Formula & Space group & Theory & Remark & Result \\
\hline
Y2CrMnO6 & P21/c & DFT-PBEsol & not the ground state & total spin moment 7.0 μB per formula unit \\
Ra$_4$AcThMo$_2$O$_{12}$ & Pm & DFT-HSE06 & - & magnetic moment per formula unit 0.00 μB \\
Ni$_{11}$Ir$_{24}$Sb & Pmmm & DFT-r2SCAN & the magnetic order is undecided & total spin moment per formula unit 1.29 μB \\
Zn$_2$ScSbO$_6$ & R3 & DFT-r2SCAN & - & total spin moment per formula unit 0.00 μB \\
CaCO$_3$ & P-1 & DFT-HSE06 & - & net moment 0.00 μB/formula unit \\
Ba$_2$RuZnO$_6$ & Fm-3m & LAK & not the ground state & total magnetic moment per formula unit 2.0 μB \\
Nb$_2$Se & C2/m & DFT-PBEsol & - & total magnetic moment per formula unit 0.00 μB \\
Fe3Al2Ge & P63/mmc & DFT-r2SCAN & - & net moment 0.00 μB/formula unit \\
Fe$_3$Rh$_4$In & P4/mmm & DFT-r2SCAN & - & total magnetic moment 13.45 μB/formula unit \\
CrMnO$_3$ & Pna2$_1$ & PBE+U & another spin order may be lower & total spin moment per formula unit 7.0 μB \\
CsSnI$_3$ & Pnma & DFT-HSE06 & - & net magnetic moment 0.00 μB per formula unit \\
HfCl$_4$ & P2/c & r2SCAN+rVV10 & - & magnetic moment per formula unit 0.00 μB \\
Ag$_4$CoS$_3$ & Pc & r2SCAN+rVV10 & - & net moment per formula unit 0.00 μB \\
lithium iridium selenide LiIrSe2 & R-3m, No. 166 & r2SCAN+rVV10 & - & total magnetic moment 0.00 μB per formula unit \\
PtVO$_4$ & Pc & r2SCAN+U & - & magnetic moment 0.00 μB/formula unit \\
TaBO$_4$ & I-4 & DFT-r2SCAN & - & total magnetic moment 0.00 μB/formula unit \\
MnFeCo$_{20}$Pd$_2$ & Amm2 & DFT-HSE06 & another spin order may be lower & net moment per formula unit 45.32 μB \\
LTO La$_2$NiO$_4$ & - & DFT (LDA) & other calculations of this phase find no net moment & net moment per formula unit 0.55 μB \\
CsUF$_6$ & R-3 & optPBE-vdW & - & total spin moment 1.00 μB/formula unit \\
Bi$_2$OSe$_2$ & P4/nmm & vdW-DF-cx & - & total spin moment per formula unit 0.00 μB \\
BaAg$_2$ZrSe$_4$ & P2 & DFT-r2SCAN & - & total spin moment 0.00 μB/formula unit \\
Sr$_2$Ca$_2$Bi$_2$O & I4/mmm & DFT-HSE06 & - & total spin moment 0.00 μB/formula unit \\
In$_3$As$_4$Br$_9$ & R3m & r2SCAN+rVV10 & - & magnetic moment 0.00 μB per formula unit \\
Ga$_7$Sb$_5$Te$_3$ & R3m & DFT-r2SCAN & - & M$_{tot}$ 0.00 μB per formula unit \\
CoNi & Pnma & OFR2 & - & net magnetic moment 2.43 μB per formula unit \\
Rb2NaAgSe2 & P-6m2 & r2SCAN+rVV10 & - & magnetic moment per formula unit 0.00 μB \\
TbAs$_3$Te$_6$ & P2$_1$/m & r2SCAN+rVV10 & 4f moments left out & magnetic moment per formula unit 0.00 μB \\
LiAl$_3$Sb$_2$Te$_2$ & P-4m2 & r2SCAN+rVV10 & - & total spin moment per formula unit 0.00 μB \\
Ac2Mn2O7 & Cmcm & DFT-r2SCAN & the magnetic order is undecided & magnetic moment 0.00 μB per formula unit \\
Zn(N3)2 & P21/c & r2SCAN+rVV10 & - & magnetic moment 0.00 μB/formula unit \\
Gd2GaSn & Amm2 & DFT-r2SCAN & the magnetic order is undecided & total magnetic moment per formula unit 15.27 μ_B \\
RbKSiF$_6$ & F-43m & DFT-r2SCAN & - & total spin moment 0.00 μB/formula unit \\